Task: estimate the G₀W₀@r2SCAN result for SrPtZn4 [P-6m2].
Answer: G0W0 electron lifetime at 2 eV 5.92 fs, G0W0 electron inelastic mean free path at 2 eV 4.8 nm, G0W0 electron inelastic mean free path at 5 eV 1.3 nm, hot-hole lifetime at 2 eV (G0W0) 7.2 fs and hot-hole inelastic mean free path λh at 2 eV from one-shot GW 3.1 nm

Task: estimate the r2SCAN result for Pd2Si3 [P6_3/mmc].
Answer: near-Fermi-level density of states (DOS, window half-width ≈ 0.2 eV) 0.252 states/eV per atom

Q: What does r2SCAN+rVV10 give for W2SeS3 [P-6m2] (at 600 kelvin)?
A: The frequency at which the normalised accumulated lattice thermal conductivity reaches 50% is 102 cm^-1 and the frequency at which the normalised accumulated lattice thermal conductivity reaches 90% is 142 cm^-1.

Q: What does r2SCAN+DMFT at 600 K with a fixed double counting, paramagnetic give for Fe2CoAl4 [I4/mmm]?
A: The DMFT gap in the paramagnetic phase is 0.0 eV, the DMFT mass enhancement 1/Z is 1.50, the electronic specific heat coefficient γ per formula unit from dynamical mean-field theory is 9.8 mJ/(mol K²), the largest DMFT instantaneous on-site magnetic moment (z component) is 1.65 Bohr magnetons and the largest long-lived local moment of the paramagnet along a single axis from dynamical mean-field theory is 0.40 Bohr magnetons.

Task: estimate the HSE06+D3(BJ) result for Mo3SSe5 [Cm] (remark: doubtful: it includes the strain energy of another functional's geometry).
Answer: formation energy per atom -0.79 eV/atom

Q: What does r2SCAN give for Ti8FeZn3 [P4/mmm]?
A: The interband part of Im ε(ω) at a photon energy of 3 eV is 15 and the interband part of Im ε(ω) at a photon energy of 5 eV is 6.3.

Q: What does r2SCAN+rVV10 give for Cr2AuSe4 [Fd-3m]?
A: The near-Fermi-level density of states (DOS, window half-width ≈ 0.4 eV) is 0.333 states/eV per atom, the spin polarization ratio near the Fermi energy is 38.08 % and the maximum local spin moment is 2.994 Bohr magnetons.

Task: estimate the HSE06 result for Ba vacancy in Ba2BiInSe5 [Cmc21] (site 4a at 0 0.13 0.37) (remark: further charges may be stable).
Answer: (0/2+) defect level above the top of the valence band 0.60 eV, (0/2+) defect level below the bottom of the conduction band 1.18 eV, (2−/0) defect level above the top of the valence band 0.60 eV and (2−/0) defect level below the bottom of the conduction band 1.18 eV

Task: estimate the r2SCAN result for the (011) surface of V20GaSi4C7 [Cmm2].
Answer: surface formation energy 2.69 J m-2

Task: estimate the r2SCAN result for CaCu4Ga [Cmmm].
Answer: mean Bader basin volume V_Bader of Ca 13.2 Å^3, mean Bader basin volume V_Bader of Cu 15.3 Å^3 and mean Bader basin volume V_Bader of Ga 17.3 Å^3

Q: What does r2SCAN give for SbB2O4F [P3_2] (at 600 kelvin)?
A: The phonon thermal conductivity is 1.7 W/(m K), the monoisotopic lattice thermal conductivity is 1.7 W/(m K), the lattice thermal conductivity at a grain size of 100 nm is 1.6 W/(m K), the lattice thermal diffusivity αL is 0.53 mm²/s, the volumetric heat capacity at constant volume is 3.29 MJ/(m³ K) and the heat-capacity-weighted relative anharmonic linewidth (% of phonon frequency) is 4.7.

Q: What does r2SCAN give for B4 MgO (at 600 kelvin)?
A: The lattice thermal conductivity κL in the a direction is 46 W/(m K), the κL along b is 46 W/(m K) and the κL,c is 58 W/(m K).

Task: estimate the B1WC result for Cd4SSe2Te [P-4m2] (at 2 GPa).
Answer: calculated minimum direct band gap 1.330 eV

Task: estimate the r2SCAN result for ZnSiSb2 [I-42d].
Answer: K0 57 GPa

Q: What does HSE06 + SOC give for p-type transport in MgHgZn2Se4 [I-42m]?
A: The maximum PF/τ at 300 K is 7.6 ×10¹⁰ W/(m K² s), the maximum PF/τ at 600 K is 27 ×10¹⁰ W/(m K² s) and the maximum PF/τ at 900 K is 50 ×10¹⁰ W/(m K² s).

Q: What does r2SCAN give for CsKNaH3 [P2_1/m]?
A: The E above hull is 21 meV atom⁻¹, the energy of cohesion is 1.86 eV/atom and the ρ is 2.46 g cm⁻³.

Task: estimate the r2SCAN result for Y3HfP4 [Cmmm].
Answer: interband part of Im ε(ω) at a photon energy of 0.5 eV 2.1, interband part of Im ε(ω) at a photon energy of 0.75 eV 1.2, interband part of Im ε(ω) at a photon energy of 1 eV 0.81, interband part of Im ε(ω) at a photon energy of 1.25 eV 3.9, interband part of Im ε(ω) at a photon energy of 1.5 eV 6.0 and interband part of Im ε(ω) at a photon energy of 2 eV 7.4

Task: estimate the r2SCAN+rVV10 result for 68.4SiO2–18.4Al2O3–13.2B2O3 glass (mol%) (remark: a learned potential made the glass).
Answer: high-frequency dielectric constant 2.31 and total static dielectric constant 4.91

Q: What does r2SCAN give for Sc3CoCu2 [Cmmm]?
A: The density of states at the Fermi level is 0.64 per eV per atom.

Q: What does r2SCAN give for GdMoO5 [P21/c]?
A: The E above hull is 53 meV atom⁻¹, the energy of cohesion is 6.01 eV/atom and the ρ is 5.32 g cm⁻³.

Task: estimate the r2SCAN result for rhombohedral CaC6.
Answer: ħω_p (intraband, unscreened) 6.05 eV, lowest principal unscreened plasma frequency 3.38 eV, lowest plasmon energy ħω_pl 3.81 eV, width of the transparency window above the plasmon 0.00 eV, quasi-static Q_LSPR (−ε1/ε2) at 633 nm 3.3 and solar-weighted absorptance of an optically thick sample 29 %

Q: What does r2SCAN + SOC give for MgCd2ZnSe4 [I-4]?
A: The undoped electrical conductivity over relaxation time at 900 K is 0.00018 ×10¹⁸ per Ω m s.

Q: What does r2SCAN give for CeCoAl4 [Pmma]?
A: The formation energy per atom is -0.49 eV/atom.

Q: What does r2SCAN+U give for CeTiF6 [Immm]?
A: The hole effective mass along the c axis is 11 m0, the mh* along b is 21 m0 and the effective hole mass parallel to a is 22 m0.